Computed values

With PBEsol, quasi-harmonic to first order, we obtain for Ga₂Al₇ in Cmmm a mean linear thermal expansivity at 300 K calculated with the PBEsol functional of 23.2 ppm/°C, a Grüneisen γ (PBEsol, 300 K) of 2.16 and a PBEsol temperature derivative of pressure at constant volume at 300 K of 5.05 MPa/K.

With PBEsol, quasi-harmonic to first order, we obtain for ordered Cs₀.₅Li₀.₅Br in P4/nmm a mean linear thermal expansivity at 300 K calculated with the PBEsol functional of 50.4 ppm/°C, a Grüneisen γ (PBEsol, 300 K) of 1.88 and a PBEsol temperature derivative of pressure at constant volume at 300 K of 2.31 MPa/K.

With PBEsol, quasi-harmonic to first order, we obtain for YCu4Al8 in I4/mmm a mean linear thermal expansivity at 300 K calculated with the PBEsol functional of 14.9 ppm/°C, an average linear thermal expansion coefficient from 300 to 1000 K calculated with PBEsol of 16.0 ppm/°C, a Grüneisen γ (PBEsol, 300 K) of 1.90 and a PBEsol temperature derivative of pressure at constant volume at 300 K of 4.80 MPa/K.

Calculations on Y2Hg3Pb3 in Pmmm with PBEsol, quasi-harmonic to first order yield a mean linear thermal expansivity at 300 K calculated with the PBEsol functional of 20.4 ppm/°C, a Grüneisen γ (PBEsol, 300 K) of 2.34 and a PBEsol temperature derivative of pressure at constant volume at 300 K of 3.88 MPa/K.

Calculations on RuPdPt₇Pb in I4/mmm with PBEsol, quasi-harmonic to first order yield a mean linear thermal expansivity at 300 K calculated with the PBEsol functional of 10.2 ppm/°C, an average linear thermal expansion coefficient from 300 to 1000 K calculated with PBEsol of 10.6 ppm/°C, a Grüneisen γ (PBEsol, 300 K) of 2.73 and a PBEsol temperature derivative of pressure at constant volume at 300 K of 7.25 MPa/K.

Calculations on LaNiGe in P2₁3 with PBEsol, quasi-harmonic to first order yield a mean linear thermal expansivity at 300 K calculated with the PBEsol functional of 9.0 ppm/°C, an average linear thermal expansion coefficient from 300 to 1000 K calculated with PBEsol of 9.4 ppm/°C, a Grüneisen γ (PBEsol, 300 K) of 1.27 and a PBEsol temperature derivative of pressure at constant volume at 300 K of 2.52 MPa/K.

Calculations on Ga₃Al₄Si₃As₆ in R3m with PBEsol, quasi-harmonic to first order yield a mean linear thermal expansivity at 300 K calculated with the PBEsol functional of 3.2 ppm/°C, an average linear thermal expansion coefficient from 300 to 1000 K calculated with PBEsol of 4.0 ppm/°C, a Grüneisen γ (PBEsol, 300 K) of 0.41 and a PBEsol temperature derivative of pressure at constant volume at 300 K of 0.68 MPa/K.

Calculations on ordered NaTa₀.₅Nb₀.₅O₃ in R3 with PBEsol, quasi-harmonic to first order yield a mean linear thermal expansivity at 300 K calculated with the PBEsol functional of 15.3 ppm/°C, a Grüneisen γ (PBEsol, 300 K) of 1.28, a PBEsol temperature derivative of pressure at constant volume at 300 K of 3.19 MPa/K, a PBEsol linear CTE along a at 300 K of 7.8 ppm/°C, a PBEsol thermal expansion coefficient of lattice parameter b at T = 300 K of 7.8 ppm/°C and a CTE ∥ c at 300 K (PBEsol) of 30.3 ppm/°C.